Simulation summary

[r2SCAN+rVV10] SrHg2 in P6/mmm: unit cell volume = 83.25 Å³, number of atoms in the cell = 3
[HSE06 hybrid DFT] cubic BaZrO3: unit cell volume = 73.70 Å³, number of formula units Z = 1, volume per atom = 14.74 Å³
[r2SCAN meta-GGA] Sm8Sb3O8 in C2/m: unit cell volume = 771.8 Å³, number of atoms in the cell = 38
[r2SCAN+rVV10] Cs5PTe in P4/mmm: unit cell volume (7 atoms) = 323.5 Å³
[DFT (PBE)] SnSi2O6 in C222: unit cell volume = 297.7 Å³, number of atoms in the cell = 18
[DFT (PBE)] ordered Hf0.5Zr0.5WO4 in C222: unit cell volume (24 atoms) = 311.7 Å³, volume per atom = 12.99 Å³
[r2SCAN meta-GGA] SrRuO3 in I4/mcm: unit cell volume (Z = 4) = 242.6 Å³
[HSE06 hybrid DFT] Cd5HgS3TeSe2 in Cm: unit cell volume = 679.1 Å³, number of atoms in the cell = 24
[r2SCAN meta-GGA] B1 NbC: unit cell volume = 89.98 Å³, number of atoms in the cell = 8
[HSE06 hybrid DFT] YNi2Ga4 in I4/mmm: unit cell volume (Z = 2) = 214.1 Å³, volume per atom = 15.30 Å³
[DFT (PBE)] K5PS4Cl2 in Amm2: unit cell volume (24 atoms) = 771.1 Å³
[DFT (PBEsol)] MgAg2TiSe4 in I-4: unit cell volume (16 atoms) = 404.2 Å³, volume per atom = 25.26 Å³